Calculated properties

According to r²SCAN, Cu-alloyed AuSn (Cu site fraction 1/10 on the Au sublattice) has a volume change on formation from the elements of 1.47 %, a ΔH$_f$ of -0.177 eV/atom and an E(compound) − E(competing phases) of 0.0024 eV/atom.
At the r²SCAN level, bulk Pd$_{13}$Pb$_9$ shows a volume change on formation from the elements of -10.9 %, a ΔH$_f$ of -598 kJ/mol, an E(compound) − E(competing phases) of 20.9 kJ/mol, a modulus of elasticity in tension of 61.1 GPa, an incompressibility of 105 GPa and an elastic shear modulus of 22 GPa.
According to r²SCAN, Pt-alloyed Ni$_3$Al$_4$ (Pt site fraction 10/24 on the Ni sublattice) has a volume change on formation from the elements of -2.87 %, a ΔH$_f$ of -0.813 eV/atom and an E(compound) − E(competing phases) of 0.037 eV/atom.
At the r²SCAN level, Pd$_5$Al$_3$:Ni,Zn (8 Ni_Pd per 20 Pd sites, 5 Zn_Al per 12 Al sites) (remark: it fails the test of stability) shows a volume change on formation from the elements of -6.11 %, a ΔH$_f$ of -0.5791 eV/atom and an E(compound) − E(competing phases) of 0.0578 eV/atom.
According to r²SCAN, Ag3Sn with Pt on 9 of 18 Ag sites and Sb on 2 of 6 Sn sites (remark: it fails the test of stability) has a volume change on formation from the elements of -5.70 %, a ΔH$_f$ of -0.199 eV/atom and an E(compound) − E(competing phases) of 0.12 eV/atom.
According to r²SCAN, Pb-alloyed Ni$_{13}$In$_9$ (Pb site fraction 2/9 on the In sublattice) has a volume change on formation from the elements of -15.1 %, a ΔH$_f$ of -0.0605 eV/atom and an E(compound) − E(competing phases) of 0.081 eV/atom.
At the r²SCAN level, bulk PdSn$_4$ shows a volume change on formation from the elements of -3.63 %, a ΔH$_f$ of -121.0 kJ/mol, an E(compound) − E(competing phases) of 0.305 kJ/mol, a modulus of elasticity in tension of 69.3 GPa, an incompressibility of 65 GPa and an elastic shear modulus of 26 GPa.
According to r²SCAN, bulk Fe$_4$Al$_{13}$ has a volume change on formation from the elements of -6.60 %, a ΔH$_f$ of -313 kJ/mol, an E(compound) − E(competing phases) of -99 kJ/mol, a modulus of elasticity in tension of 211 GPa, an incompressibility of 136 GPa and an elastic shear modulus of 85 GPa.
At the r²SCAN level, Cu$_3$Sb:Ni,Al (4 Ni_Cu per 18 Cu sites, 1 Al_Sb per 6 Sb sites) shows a volume change on formation from the elements of -13.3 %, a ΔH$_f$ of -0.00484 eV/atom and an E(compound) − E(competing phases) of 0.12 eV/atom.
At the r²SCAN level, PtBi shows a volume change on formation from the elements of -11.7 %, a ΔH$_f$ of -53.6 kJ/mol, an E(compound) − E(competing phases) of -13.6 kJ/mol, a modulus of elasticity in tension of 88.8 GPa, an incompressibility of 119 GPa and an elastic shear modulus of 32 GPa.
According to r²SCAN, Au$_7$In$_3$:Cu,Zn (13 Cu_Au per 42 Au sites, 4 Zn_In per 18 In sites) (remark: it fails the test of stability) has a volume change on formation from the elements of -4.30 %, a ΔH$_f$ of -0.1495 eV/atom and an E(compound) − E(competing phases) of 0.0198 eV/atom.
At the r²SCAN level, Cu$_6$Sn$_5$:Pd,Zn (1 Pd_Cu per 12 Cu sites, 1 Zn_Sn per 10 Sn sites) shows a volume change on formation from the elements of -5.10 %, a ΔH$_f$ of -0.0862 eV/atom and an E(compound) − E(competing phases) of 0.013 eV/atom.
At the r²SCAN level, Cu3Sn with Ni on 12 of 30 Cu sites shows a volume change on formation from the elements of -12.39 %, a ΔH$_f$ of -0.0744 eV/atom and an E(compound) − E(competing phases) of 0.0739 eV/atom.
At the r²SCAN level, bulk Pd$_2$Sn shows a volume change on formation from the elements of -12.2 %, a ΔH$_f$ of -167.4 kJ/mol, an E(compound) − E(competing phases) of -7.5 kJ/mol, a modulus of elasticity in tension of 68.7 GPa, an incompressibility of 144 GPa and an elastic shear modulus of 24 GPa.
At the r²SCAN level, In-alloyed Cu$_{10}$Sn$_3$ (In site fraction 1/6 on the Sn sublattice) shows a volume change on formation from the elements of -8.47 %, a ΔH$_f$ of -0.00385 eV/atom and an E(compound) − E(competing phases) of 0.021 eV/atom.
At the r²SCAN level, Ni$_3$In$_7$:Au,Sn (1 Au_Ni per 6 Ni sites, 7 Sn_In per 14 In sites) (remark: it fails the test of stability) shows a volume change on formation from the elements of -8.44 %, a ΔH$_f$ of -0.130 eV/atom and an E(compound) − E(competing phases) of 0.064 eV/atom.